Calculated properties

r2SCAN meta-GGA predicts that orthorhombic CrNi14Ir [Amm2, no. 38] has a N_3d(EF) of Cr in states/(eV·Cr atom) of 1.16, a N_3d(EF) of Ni in states/(eV·Ni atom) of 1.03 and a N_5d(EF) of Ir in states/(eV·Ir atom) of 0.78.

r2SCAN meta-GGA predicts that La2Pd4AuP3 [P-4m2] has a N_5d(EF) of La in states/(eV·La atom) of 0.48, a N_4f(EF) of La in states/(eV·La atom) of 0.11, a N_4d(EF) of Pd in states/(eV·Pd atom) of 0.37, a N_5d(EF) of Au in states/(eV·Au atom) of 0.096 and a N_3p(EF) of P in states/(eV·P atom) of 0.51.

r2SCAN meta-GGA predicts that LaNi2Rh [R-3m] has a N_5d(EF) of La in states/(eV·La atom) of 0.33, a N_4f(EF) of La in states/(eV·La atom) of 0.047, a N_3d(EF) of Ni in states/(eV·Ni atom) of 0.61 and a N_4d(EF) of Rh in states/(eV·Rh atom) of 0.78.

r2SCAN meta-GGA gives La2CuGa7 [P4mm] a N_5d(EF) of La in states/(eV·La atom) of 0.29, a N_4f(EF) of La in states/(eV·La atom) of 0.097, a N_3d(EF) of Cu in states/(eV·Cu atom) of 0.088, a N_4s(EF) of Ga in states/(eV·Ga atom) of 0.041 and a N_4p(EF) of Ga in states/(eV·Ga atom) of 0.16.